Computed values

Formula & Symmetry & Theory & Result \\
\hline
CdHg5Sb4 & P-42m & PBEsol & unit-cell volume 307.6 Å³; number of formula units Z 1 \\
HfV$_{4}$SiN$_{2}$ & P$\bar{6}$m2 & HSE12s & unit-cell volume (8 atoms) 94.80 Å³ \\
elpasolite YNaCs$_{2}$Br$_{6}$ & Fm$\bar{3}$m & r2SCAN & unit-cell volume (Z = 4) 1454 Å³; volume per atom 36.36 Å³ \\
Ti$_{3}$Mg$_{2}$ & P$\bar{3}$m1 & r2SCAN & unit-cell volume (5 atoms) 95.70 Å³ \\
Ca$_{3}$SrN$_{4}$H$_{2}$ & P1 & HSE06 & unit-cell volume 155.3 Å³; number of formula units Z 1; volume per atom 15.53 Å³ \\
LuIr2B2N & I4/mmm & PBEsol & unit-cell volume 143.3 Å³; number of formula units Z 2; volume per atom 11.94 Å³ \\
MoCl3 & R-3c & HSE06 & unit-cell volume (hexagonal axes, Z = 6) 549.0 Å³; volume per atom 22.88 Å³ \\
Ba2SrB2O6 & C2/m & PBEsol & unit-cell volume (22 atoms) 316.0 Å³ \\